{"formula": "Zn(0001) on a M′-fergusonite-type YTaO4(−111) substrate", "xc": "r²SCAN+rVV10", "spacing [Å]": 2.44}
{"formula": "AlTa3N4", "sg": "Pm-3m", "case": "(110) surface, ending in half a plane of Ta2N2 over AlTaN2", "xc": "r2SCAN meta-GGA", "work function [eV]": 3.71}
{"formula": "orthorhombic Lu2ZrO5", "sg": "No. 63", "xc": "r2SCAN meta-GGA", "rms displacement along one axis at 0 K (Lu) [Å]": 0.029, "rms displacement along one axis at 0 K (Zr) [Å]": 0.032, "rms displacement along one axis at 0 K (O) [Å]": 0.056}
{"formula": "KNaPrNbO5", "sg": "P4/nmm", "xc": "r2SCAN meta-GGA", "electron effective mass [m_e]": 0.88}
{"formula": "hexagonal AgZn3", "sg": "No. 194", "xc": "r2SCAN meta-GGA", "volume [Å³/atom]": 14.8}
{"formula": "monoclinic C10H15N3O4", "sg": "No. 7", "xc": "r²SCAN+rVV10", "nearest neighbours (H–N) [Å]": 1.02, "nearest neighbours (C–H) [Å]": 1.08, "nearest neighbours (O–N) [Å]": 1.24, "nearest neighbours (C–O) [Å]": 1.26, "nearest neighbours (C–N) [Å]": 1.35}
{"formula": "In(101) on a Ti-terminated 211 MAX-type Ti2GaC(0001) substrate", "xc": "r²SCAN+rVV10", "work of separation [J/m²]": 3.11, "work of adhesion (at most twice the metal's surface energy) [J/m²]": 1.03, "contact angle [degrees]": 0, "spacing [Å]": 2.36}
{"formula": "triclinic C2Cl16Si6", "sg": "No. 2", "case": "at a pressure of 3 GPa", "xc": "HSE06+D3", "longest distance from Si to its first shell of neighbours [Å]": 2.018, "change in volume [%]": -17.65}
{"formula": "tetragonal Ni3P", "sg": "No. 82", "xc": "r2SCAN meta-GGA", "formation energy [eV/atom]": -0.44, "lab value": "formation enthalpy = -200.2 kJ/mol (298 K, relative to white phosphorus)"}
{"formula": "amorphous Hf56Zr20La19Y5 oxide", "xc": "r²SCAN with HSE06's shift", "remark": "a learned potential made the glass", "calculated Tauc gap [eV]": 5.177, "refractive index at 633 nm": 2.108}
{"formula": "BaLa2PtO5", "sg": "P4/mbm", "case": "Zr on La's site, in the growth that favours it most", "xc": "r²SCAN with HSE06 band edges", "remark": "further charges may be stable", "formation energy with Fermi level in mid gap [eV]": 2.70}
{"formula": "α-MnMoO4", "sg": "C2/m", "xc": "vdW-DF2", "formation energy [eV/atom]": -2.20, "lab value": "formation enthalpy = -284.8 kcal/mol (298 K, solution calorimetry)"}